{"compound": "Zr3Te2S4", "space_group": "P3m1", "method": "Boltzmann equation in r2SCAN+rVV10", "remark": "without scattering by electrons", "κ_lat anisotropy (most conductive over least conductive direction) at T = 300 K in r2SCAN with a dispersion correction": 13.7, "lowest directional κL at 300 K (r2SCAN, phonon BTE) [W/m-K]": 0.83, "directionally averaged lattice thermal conductivity κL at 300 K from the r2SCAN phonon BTE [W/m-K]": 7.82}